Ga4Al2O9 in #165 by r2SCAN meta-GGA => electron Fröhlich coupling constant 1.38, e⁻ polaron binding energy 121 meV, e⁻ polaron eff. mass 0.40 m₀, average energy of the polar longitudinal-optic modes 86 meV
Cu2ZrF8 in #23, (001) face, 2 F termination above Cu and 2 F by r2SCAN meta-GGA => perpendicular relaxation of the outermost fluorine atoms away from the slab's central plane -2.63 Å
PbGe5P6 in Cm by rVV10 => lowest optical phonon frequency at Γ (imaginary shown as negative) 48.36 cm⁻¹
HgxMg1−xSe (x = 0.625)/MgS1−xTex (x = 0.5625) heterostructure on Hg0.625Mg0.375Se(001) by HSE06 with spin–orbit coupling => CBO (MgS0.4375Te0.5625 − Hg0.625Mg0.375Se) 1.809 eV, VBO (Hg0.625Mg0.375Se − MgS0.4375Te0.5625) 0.110 eV, calculated bandgap of Hg0.625Mg0.375Se 0.945 eV, calculated bandgap of MgS0.4375Te0.5625 2.864 eV
TiTa2Mo in #216, on the lattice of TiV2Mo by DFT (PBEsol) => bulk resistivity at room temperature 12 micro-ohm cm
HgSnS in #156 by r2SCAN+rVV10 shifted to the HSE06 gap => RI (long-wavelength limit) 3.22, optical dielectric constant 10.4, refractive index at 589 nm 3.90, Δn (long-wavelength limit) 0.105, birefringence value (Δn) at λ = 589 nm 0.138, photon energy at which the direct absorption coefficient reaches 1 μm⁻¹ 1.57 eV
LaAgZnAs2 in P3m1 by HSE06 with spin–orbit coupling => intrinsic electrical conductivity divided by the relaxation time at 600 K 0.0055 ×10¹⁸ per Ω m s, intrinsic electrical conductivity divided by the relaxation time at 900 K 0.11 ×10¹⁸ per Ω m s
ScTi2Ni4Ge4 in #71 by r2SCAN meta-GGA => orbital-resolved DOS at EF for Sc 3d (eV⁻¹ per Sc atom) 0.91, orbital-resolved DOS at EF for Ti 3d (eV⁻¹ per Ti atom) 0.93, orbital-resolved DOS at EF for Ni 3d (eV⁻¹ per Ni atom) 0.77, orbital-resolved DOS at EF for Ge 4s (eV⁻¹ per Ge atom) 0.010, orbital-resolved DOS at EF for Ge 4p (eV⁻¹ per Ge atom) 0.26
TaNb12Sn3 in #47 by r2SCAN meta-GGA => 5d orbital population per Ta atom (occupied states) 3.8, barycentre of the filled part of the Ta 5d band referenced to the Fermi energy -1.81 eV, 4d orbital population per Nb atom (occupied states) 4.3, barycentre of the filled part of the Nb 4d band referenced to the Fermi energy -1.81 eV, 5s orbital population per Sn atom (occupied states) 1.2, barycentre of the filled part of the Sn 5s band referenced to the Fermi energy -8.37 eV
NbTeI3 in #13, 2D sheet, 1 layer by r2SCAN+D3(BJ) => cleaving energy 0.3 J/m²
Ce2PtP2O in #12 by r2SCAN meta-GGA => 3p orbital population per P atom (occupied states) 3.6, barycentre of the filled part of the P 3p band referenced to the Fermi energy -3.44 eV, 2p orbital population per O atom (occupied states) 4.7, barycentre of the filled part of the O 2p band referenced to the Fermi energy -4.57 eV
Nb4Mo3Rh in #47 by r2SCAN meta-GGA => volume-normalised absorption cross-section of a small spherical particle in water over 400–700 nm 11 μm²/μm³, volume-normalised absorption cross-section of a small spherical particle in water over 700–1350 nm 2.6 μm²/μm³